Calculated properties

* Mg(0001)/WO3(010): r²SCAN+rVV10 (remark: this method failed its lab check) interfacial cleavage energy 2.01 J/m2, adhesion energy Wad (capped at twice the metal's surface energy) 1.33 J/m2, Young contact angle θY 0 °
* Ca4PdN2 (Cmcm), P on N's site: r²SCAN with HSE06 band edges (+/0) charge transition level above the VBM 0.26 eV, (+/0) charge transition level below the CBM 0.50 eV
* orthorhombic La2Ni2In (Pbam), dilute solid solution of silicon: DFT-r2SCAN (remark: it replaces Ni; with a chemical potential of -0.35 eV for the replaced atom) enthalpy of solution from the pure element -1.22 eV
* Cd2B2O5 (P-1), Be on B's site, site 2i at 0.32 0.87 0.18, in the growth that favours it most: r²SCAN with HSE06 band edges formation energy with the Fermi level at midgap 1.33 eV
* tetragonal Ba2Ag3Zn4Sn (P-4m2): DFT-r2SCAN L* value 86, a* value -3, yellowness (b*) 5, chroma in the CIE L*a*b* colour space 6
* half-Heusler ScPdBi (F-43m), holes: HSE06 + SOC thermopower at 300 K for a doping level of 1e+18 cm⁻³ 351 μV K⁻¹, thermopower at 300 K for a doping level of 1e+19 cm⁻³ 231 μV K⁻¹, thermopower at 300 K for a doping level of 1e+20 cm⁻³ 81 μV K⁻¹
* orthorhombic Ra4TeSeF4 (Cmmm): PET-MAD-S 1.6 (machine-learned potential) polycrystalline shear modulus in the Voigt-Reuss-Hill approximation 6.49 GPa, Young's modulus (Voigt–Reuss–Hill average) 18.15 GPa, max. Γ phonon freq. (computed cell) 232.1 cm⁻¹, alloy formation enthalpy from the I4/mmm parent compounds Ra2TeF2 and Ra2SeF2 8.800 meV/atom, Voigt-Reuss-Hill Poisson ratio ν_VRH 0.397, speed of sound (longitudinal, polycrystalline) 2.380 km/s
* tetragonal thorium oxytelluride (ThOTe) (P4/nmm), 600 K: r²SCAN+rVV10 lattice thermal conductivity along the a axis within a single 100 nm grain 2.8 W m-1 K-1, lattice thermal conductivity along the b axis within a single 100 nm grain 2.8 W m-1 K-1, κL along c in a single 100 nm grain 1.0 W m-1 K-1